DFT results

1. Ru2HfAl [P4/mmm]: DFT (r2SCAN) K0 213 GPa
2. yttrium titanium nitride Y2TiN3 [P6_3/mmc]: DFT (r2SCAN) K0 196 GPa
3. C12H14O2 [P-1]: r2SCAN+rVV10 K0 13 GPa
4. HfPdCuAl intermetallic [F-43m]: DFT (r2SCAN) K0 160 GPa
5. RbO3 [P21/c]: DFT (r2SCAN) K0 19 GPa
6. Zr3Co2PdAl3 intermetallic [P-62m]: DFT (r2SCAN) K0 140 GPa
7. Mg13Ir3 intermetallic [R-3c]: DFT (r2SCAN) K0 65 GPa
8. tantalum hafnium molybdenum phosphide TaHfMo2P4 [Amm2]: DFT (PBEsol) K0 204 GPa